First-principles data

| compound | symmetry | functional | field gradient Vzz (La) [×10²¹ V/m²] | field gradient's asymmetry (La) | quadrupole coupling size (La) [MHz] | highest NQR line (La) [MHz] | field gradient Vzz (Zn) [×10²¹ V/m²] | field gradient's asymmetry (Zn) |
|---|---|---|---|---|---|---|---|---|
| hexagonal LaZn2Ga | P63/mmc | r²SCAN | 4.24 | 0.00 | 21.1 | 4.52 | 1.55 | 0.00 |